[r2SCAN] Ti2AgIn3 (space group P4/mmm): log moment slope with log volume = 11.8, hydrostatic bulk modulus = 87.3 GPa
[r2SCAN+rVV10] GeAsTe3 (space group P-31m): mean Bader charge (Ge) = 0.31 e, mean Bader charge (As) = 0.27 e, mean Bader charge (Te) = -0.19 e